Calculated properties

Q: What does GGA-PBEsol give for BiAs₇ (No. 160)?
A: The volume of the unit cell (hexagonal axes) is 558.6 Å³ and the number of atoms in the cell is 24.